Computed values

At the AM05 level, In2Ta3Zr3 (space group I4mm) shows a theoretical bandgap energy of 0.00 eV.
According to DFT (r2SCAN), F6K2Pt (space group P-3m1) has a single-axis rms displacement u_rms (K, 298 K) of 0.138 Å, a single-axis rms displacement u_rms (Pt, 298 K) of 0.101 Å and a single-axis rms displacement u_rms (F, 298 K) of 0.144 Å.
At the DFT (r2SCAN) level, Ba6Ge2In (space group Immm) shows a germanium 4s occupation number per atom of 1.7, a DOS-weighted average of E − E_F over occupied Ge 4s states of -7.22 eV, a germanium 4p occupation number per atom of 4.0 and a DOS-weighted average of E − E_F over occupied Ge 4p states of -1.03 eV.
At the hybrid DFT (HSE06) level, a CsPdTe(010) slab (space group C2/m) (6.9 Å thick) shows a theoretical bandgap energy of 0.95 eV.